{"compound": "Ca2ZrO4", "space_group": "Pbam", "method": "r2SCAN", "shear modulus [GPa]": 73.8, "Young's modulus [GPa]": 187, "Poisson ratio": 0.27, "density [g/cm³]": 4.22, "hydrostatic bulk modulus [GPa]": 132, "universal anisotropy index": 0.49}
{"compound": "Ni2HfGeO6", "space_group": "R3", "method": "r2SCAN+U", "shear modulus [GPa]": 104, "Young's modulus [GPa]": 270, "Poisson ratio": 0.29, "density [g/cm³]": 7.47, "hydrostatic bulk modulus [GPa]": 215, "universal anisotropy index": 0.09}
{"compound": "Sc4Sb3As", "space_group": "Cmmm", "method": "r2SCAN", "shear modulus [GPa]": 44.6, "Young's modulus [GPa]": 112, "Poisson ratio": 0.25, "density [g/cm³]": 5.32, "hydrostatic bulk modulus [GPa]": 74.7, "universal anisotropy index": 0.73}
{"compound": "Na3Pt4Ge4", "space_group": "I-43m", "method": "r2SCAN", "shear modulus [GPa]": 29.8, "Young's modulus [GPa]": 81.1, "Poisson ratio": 0.36, "density [g/cm³]": 8.51, "hydrostatic bulk modulus [GPa]": 96.8, "universal anisotropy index": 0.03}
{"compound": "Ti15TaN16S8", "space_group": "P3m1", "method": "r2SCAN", "shear modulus [GPa]": 71, "Young's modulus [GPa]": 188}
{"compound": "Cs2W3Mo3Te6", "space_group": "P-6", "method": "r2SCAN+rVV10", "shear modulus [GPa]": 19, "Young's modulus [GPa]": 47}
{"compound": "LaYSe2", "space_group": "R-3m", "method": "r2SCAN+rVV10", "shear modulus [GPa]": 36.3, "Young's modulus [GPa]": 94.8, "Poisson ratio": 0.30, "density [g/cm³]": 6.22, "hydrostatic bulk modulus [GPa]": 80.9, "universal anisotropy index": 4.2}
{"compound": "Li2BaTe2", "space_group": "I4/mmm", "method": "r2SCAN", "shear modulus [GPa]": 17, "Young's modulus [GPa]": 44}